| Compound | Space group | Theory | Remark | Result |
|---|---|---|---|---|
| LiGdHfO4 | Pnnm | DFT-r2SCAN | the magnetic order is undecided | magnetic moment per formula unit 7.0 μB |
| gadolinium oxide bromide | #59 | r²SCAN+rVV10 | - | total magnetic moment per formula unit 0.00 μB |
| Y₂O₅Se | #11 | r²SCAN+rVV10 | - | magnetic moment per formula unit 0.00 μB |
| barium manganese trioxide | #187 | r²SCAN+U | - | total spin moment 0.00 μB per formula unit |
| Cd₂Zr | #139 | DFT-PBEsol | - | total spin moment per formula unit 0.00 μB |
| NiGeTeO₆ | #149 | r²SCAN+U | - | magnetic moment 0.00 μB per formula unit |
| ScIn3S6 | R3 | r²SCAN+rVV10 | - | total magnetic moment per formula unit 0.00 μB |
| ZnBeSiO4 | R3 | DFT-HSE06 | - | total spin moment 0.00 μB/formula unit |